DFT results

formula; space group; functional; ε2 at 0.5 eV excluding the intraband (Drude) term; ε2 at 0.75 eV excluding the intraband (Drude) term; ε2 at 1 eV excluding the intraband (Drude) term; ε2 at 1.25 eV excluding the intraband (Drude) term; ε2 at 1.5 eV excluding the intraband (Drude) term; ε2 at 2 eV excluding the intraband (Drude) term
Ba5InGa5 intermetallic; P-6m2, hexagonal; r2SCAN meta-GGA; 18; 29; 29; 24; 21; 18